[PBEsol+DMFT] NiAg2Cu4 (space group No. 160), (11-20) slab, 4.0 Å film: largest lasting moment of a d shell in the paramagnet = 0.666 μB, largest instantaneous moment of a d shell = 1.020 μB
[PBEsol+DMFT] α-iron, (110) slab, 7.9 Å film: largest lasting moment of a d shell in the paramagnet = 2.150 μB, largest instantaneous moment of a d shell = 2.552 μB
[PBEsol+DMFT] Mn3PtN antiperovskite, on the lattice of Mn3CuN: largest lasting moment of a d shell in the paramagnet = 3.445 μB, largest instantaneous moment of a d shell = 3.639 μB
[PBEsol+DMFT] CoPt3Si8 (space group No. 221): largest lasting moment of a d shell in the paramagnet = 0.032 μB, largest instantaneous moment of a d shell = 1.288 μB, mass enhancement of the quasiparticles = 1.018